Simulation summary

Ca$_3$SbP in R3c | r2SCAN+rVV10 | cell volume (hexagonal axes): 930.9 Å³ | number of atoms in the cell: 30
Ba3MoO6 in R-3 | r2SCAN+rVV10 | cell volume (hexagonal axes, Z = 6): 1091 Å³ | volume per atom: 18.18 Å³